{"formula": "RbCuSbCl5", "sg": "#15", "xc": "r²SCAN+rVV10", "energy above the convex hull [meV/atom]": 56, "cohesion energy [eV per atom]": 3.05, "theoretical density [g/cm^3]": 3.26, "energy of formation including the spin-orbit interaction [eV per atom]": -1.251}
{"formula": "Tl3Cr2PaS6", "sg": "#12", "xc": "r²SCAN", "plasma frequency ωp [eV]": 1.91, "root-mean-square Fermi velocity [×10⁵ m/s]": 3.05, "ρλ [×10⁻¹⁶ Ω m²]": 57.0, "smallest principal plasma frequency [eV]": 0.46, "plasma frequency along the direction where it is highest [eV]": 2.36, "resistivity scaling figure of merit ρλ for the best axis [×10⁻¹⁶ Ω m²]": 38.2}
{"formula": "CaIn2SnBr6", "sg": "R3", "xc": "r²SCAN+rVV10", "energy above the convex hull [meV/atom]": 60, "cohesion energy [eV per atom]": 3.17, "theoretical density [g/cm^3]": 4.13, "energy of formation including the spin-orbit interaction [eV per atom]": -1.173}
{"formula": "β-Si3N4", "sg": "#176", "case": "C interstitial, under the most favorable growth conditions for the defect", "xc": "r²SCAN with HSE06 band edges", "defect formation energy of the +4 charge state for EF at the valence band edge [eV]": 3.15, "defect formation energy of the +3 charge state for EF at the valence band edge [eV]": 3.26, "defect formation energy of the +2 charge state for EF at the valence band edge [eV]": 3.75, "defect formation energy of the +1 charge state for EF at the valence band edge [eV]": 4.62}